Computed values

crystal	symmetry	method	remark	result
Mn6AgAlC2	P4/mmm	r2SCAN	doubtful	conventional cell volume 127.3 Å³; number of formula units Z 1
Pb7MgGa16Te16Se16	C2	HSEsol	-	conventional cell volume 3188 Å³; number of atoms in the cell 112
mullite-type Bi2Ga4O9	-	r2SCAN+rVV10	-	conventional cell volume 385.5 Å³; number of atoms in the cell 30; volume per atom 12.85 Å³
MgAu5Al	P4/mmm	r2SCAN	-	conventional cell volume 124.5 Å³; number of atoms in the cell 7
MgSn4	P2_1/c	r2SCAN	-	conventional cell volume (Z = 2) 285.5 Å³
RhGe4	P3_121	r2SCAN	-	conventional cell volume 261.9 Å³; number of atoms in the cell 15
CsPdCl3	C2/m	SevenNet-0 (machine-learned potential)	doubtful: it relaxed to a cell whose proportions differ from the given one's by over 8%	conventional cell volume 723.2 Å³; number of formula units Z 4; volume per atom 36.16 Å³
Hg6SSe5	P3m1	PET-OMat-S (machine-learned potential)	-	conventional cell volume (Z = 1) 362.3 Å³